Calculated properties

Calculations on Ag₂ZnScF₇ [No. 44] with r²SCAN (remark: has imaginary modes) yield a most imaginary phonon frequency of -30 cm-1, a highest phonon frequency of 592 cm-1 and a highest longitudinal phonon frequency at gamma of 582 cm-1.
With r²SCAN+rVV10, we obtain for Y₂Ag₃ScTe₆ [No. 12] (remark: has imaginary modes) a most imaginary phonon frequency of -17 cm-1, a highest phonon frequency of 221 cm-1 and a highest longitudinal phonon frequency at gamma of 221 cm-1.
Calculations on SrRhF₆ [No. 148] with r²SCAN (remark: has imaginary modes) yield a most imaginary phonon frequency of -34 cm-1, a highest phonon frequency of 654 cm-1 and a highest longitudinal phonon frequency at gamma of 654 cm-1.
Calculations on hexagonal Rb₃Sb [No. 194] with r²SCAN+rVV10 (remark: has imaginary modes) yield a most imaginary phonon frequency of -13 cm-1, a highest phonon frequency of 109 cm-1 and a highest longitudinal phonon frequency at gamma of 109 cm-1.
With r²SCAN, we obtain for Ba₇SrTi₈O₂₄ [No. 107] (remark: has imaginary modes) a most imaginary phonon frequency of -118 cm-1 and a highest phonon frequency of 785 cm-1.
With r²SCAN, we obtain for La₂ZrN₂Se₂ [No. 139] (remark: has imaginary modes) a most imaginary phonon frequency of -182 cm-1, a highest phonon frequency of 803 cm-1 and a highest longitudinal phonon frequency at gamma of 616 cm-1.
With r²SCAN, we obtain for α-BaZr(PO4)2 [C2/m] (remark: has imaginary modes) a most imaginary phonon frequency of -36 cm-1 and a highest phonon frequency of 1192 cm-1.
Calculations on Mn₂RhS₆ [No. 12] with r²SCAN+rVV10 (remark: has imaginary modes) yield a most imaginary phonon frequency of -111 cm-1 and a highest phonon frequency of 368 cm-1.
Calculations on InTaF₆ [No. 166] with r²SCAN (remark: has imaginary modes) yield a most imaginary phonon frequency of -45 cm-1 and a highest phonon frequency of 686 cm-1.
With r²SCAN, we obtain for MgTiN₂ [No. 141] (remark: has imaginary modes) a most imaginary phonon frequency of -163 cm-1.
With r²SCAN, we obtain for La2SnO2 [I4/mmm] (remark: has imaginary modes) a most imaginary phonon frequency of -78 cm-1.
With r²SCAN, we obtain for SmAsSe [No. 129] (remark: has imaginary modes) a most imaginary phonon frequency of -230 cm-1.
With r²SCAN, we obtain for Mg2InAlF8 [C2/m] (remark: has imaginary modes) a most imaginary phonon frequency of -60 cm-1, a highest phonon frequency of 732 cm-1 and a highest longitudinal phonon frequency at gamma of 732 cm-1.
Calculations on MoS2 [P63/mmc] with r²SCAN+rVV10 (remark: has imaginary modes) yield a most imaginary phonon frequency of -20 cm-1 and a highest phonon frequency of 474 cm-1.
Calculations on Y(HF)(BF₄)₂F [No. 11] with r²SCAN (remark: has imaginary modes) yield a most imaginary phonon frequency of -24 cm-1, a highest phonon frequency of 3338 cm-1 and a highest longitudinal phonon frequency at gamma of 3338 cm-1.
Calculations on HgGeSe [C2/m] with r²SCAN+rVV10 (remark: has imaginary modes) yield a most imaginary phonon frequency of -26 cm-1 and a highest phonon frequency of 242 cm-1.